Computed values

According to PBE+D3, Ca2N [R-3m] has a cell volume V (hexagonal axes, Z = 3) of 206.4 Å³. At the HSE06 level, Pd4Ti3Si4 [Immm] shows a volume of the unit cell of 326.5 Å³ and a number of formula units Z of 2. According to HSE06, CrAuS2 [P63/mmc] has a cell volume of 155.5 Å³ and a number of atoms in the cell of 8. At the r²SCAN level, WC-type MoN [P-6m2] shows a unit cell volume of 20.15 Å³ and a number of formula units Z of 1. According to HSE06, Heusler AlNi2V has a volume of the conventional unit cell (16 atoms) of 189.3 Å³ and a volume per atom of 11.83 Å³. At the MACE-MPA-0+D3(BJ) (machine-learned potential) level, BiLaBa2O6 [R-3] shows a cell volume V (hexagonal axes) of 517.3 Å³, a number of atoms in the cell of 30 and a volume per atom of 17.24 Å³. According to r²SCAN, Ba5Se2S2Te [Immm] has a cell volume of 734.2 Å³ and a number of formula units Z of 2. According to HSEsol, Hg3Se2Br2 [C2/m] has a volume of the unit cell of 1627 Å³, a number of formula units Z of 8 and a volume per atom of 29.05 Å³.